Calculated properties

- VPt$_{4}$Si$_{5}$ [P3m1, no. 156]: DFT-r2SCAN unit-cell volume (Z = 1) 161.0 Å³
- Ti$_{2}$MoAs$_{5}$ [Cm, no. 8]: r²SCAN+rVV10 unit-cell volume 2778 Å³, number of atoms in the cell 160
- tetragonal BiOBr [P4/nmm]: DFT-HSE06 unit-cell volume 139.9 Å³, number of formula units Z 2
- Cu2HgSiSTe2Se [Cm]: r²SCAN+D4 unit-cell volume 385.6 Å³, number of formula units Z 2, volume per atom 24.10 Å³
- Pt$_{5}$Se$_{2}$S$_{2}$ [Pc, no. 7]: DFT-r2SCAN unit-cell volume (Z = 2) 320.9 Å³
- LaAlO3 [Imma]: DFT-PBEsol unit-cell volume 215.8 Å³, number of formula units Z 4
- Zr$_{3}$Hf$_{2}$NbN$_{6}$ [P3m1, no. 156]: DFT-PBEsol unit-cell volume (Z = 1) 137.3 Å³
- GaAlP2 [R-3m]: DFT-r2SCAN unit-cell volume (hexagonal axes) 498.4 Å³, number of formula units Z 6
- Si$_{2}$O$_{3}$I$_{2}$ [Cm, no. 8]: DFT-PBE unit-cell volume 433.7 Å³, number of atoms in the cell 14
- Cd2GeSe4 [Fmm2]: DFT-PBEsol (remark: doubtful: it relaxed to a cell whose proportions differ from the given one's by over 8%) unit-cell volume 769.9 Å³, number of atoms in the cell 28, volume per atom 27.50 Å³
- cubic CdHfO$_{3}$: DFT-r2SCAN (remark: doubtful) unit-cell volume (Z = 1) 66.85 Å³, volume per atom 13.37 Å³
- Pb$_{2}$TiSnO$_{6}$ [P4/mmm, no. 123]: PET-OMAD-S (machine-learned potential) unit-cell volume (10 atoms) 127.9 Å³